Simulation summary

rhombohedral intermetallic Sc4IrZnGa2 in R-3m, #166 by r²SCAN => bulk modulus 101 GPa
tetragonal intermetallic MnCoAl5 in P4/mmm, #123 by r²SCAN => elastic constant (C11) 217 GPa, elastic constant (C12) 39.8 GPa, elastic constant (C13) 72.1 GPa, elastic constant (C33) 176 GPa, elastic constant (C44) 78.7 GPa, elastic constant (C66) 64.5 GPa
orthorhombic strontium lutetium oxide (SrLu2O4) in Cmcm, #63 by GGA-PBEsol => lowest optical phonon at the zone centre (negative if imaginary) 44.01 cm⁻¹, mean lattice thermal conductivity at 300 K 8.149 W/(m K), mean lattice thermal conductivity at 300 K with a single isotope of each element 8.165 W/(m K)
cubic lead yttrium oxide (Pb2Y2O7) in Fd-3m, #227, (110) surface by r²SCAN => surface energy 1.40 J/m²
trigonal Bi2Sn2Te2S3 in P-3m1, #164 by r²SCAN+rVV10 shifted to the HSE06 gap => refractive index at 589 nm (across c) 6.06, refractive index at 589 nm (along c) 5.61
MnVAsO6 in P-31c by r²SCAN+U => elastic constant (C11) 310 GPa, elastic constant (C12) 157 GPa, elastic constant (C13) 63.1 GPa, elastic constant (C33) 157 GPa, elastic constant (C44) 46.3 GPa, elastic constant (C15) 6.6 GPa
monoclinic AgTeSe3 in C2/m, #12 by r²SCAN+rVV10 => permittivity at 633 nm (ε1) 11, permittivity at 633 nm (ε2) 5.2
Hf3NbAl2 in C2/m by vdW-DF-cx => density of states within about 0.4 eV of the Fermi level 0.815 states/eV per atom
trigonal radium iridium oxide (Ra4Ir2O9) in P-3m1, #164, transition: Curie by r²SCAN fit to orders => mean-field Curie temperature by the fit to orders 594 K, Curie-Weiss temperature by the fit to orders 594 K, magnon bandwidth by the fit to orders 250 meV
tetragonal intermetallic SrAg4Al4 in I4/m, #87 by r²SCAN => field gradient Vzz (Al) -1.77 ×10²¹ V/m², field gradient's asymmetry (Al) 0.10, quadrupole coupling size (Al) 6.28 MHz, highest NQR line (Al) 1.88 MHz
rhombohedral gallium bismuth arsenide (Ga2BiAs) in R3m, #160 by r²SCAN+rVV10 => wavelength (dip in reflectance) 560 nm, reflectance (dip in reflectance) 40 %
orthorhombic intermetallic Hf3Ti2Cu3 in Immm, #71 by r²SCAN => states at Fermi level with spin-orbit coupling 0.95 per eV per atom, cohesive energy with spin-orbit coupling 4.94 eV/atom
KGaH2 in Cmcm, (001) surface, 4.5 Å film by r²SCAN+D3(BJ)-ATM+SOC (remark: doubtful: it includes the strain energy of another functional's geometry) => surface energy 0.49 J/m²
NaAu3HfTe4 in P-43m by r²SCAN+rVV10 => field gradient Vzz (Na) 0.00 ×10²¹ V/m², field gradient Vzz (Hf) 0.00 ×10²¹ V/m², field gradient Vzz (Te) -25.9 ×10²¹ V/m², field gradient's asymmetry (Te) 0.00
tetragonal YPuO2Te in I4mm, #107 by r²SCAN => mean Bader basin volume (Y) 14.1 Å³, mean Bader basin volume (Pu) 19.6 Å³, mean Bader basin volume (O) 12.9 Å³, mean Bader basin volume (Te) 39.9 Å³
orthorhombic intermetallic Y2CuGa3 in Pmm2, #25 by r²SCAN => resistivity times mean free path along worst axis 21.8 ×10⁻¹⁶ Ω m²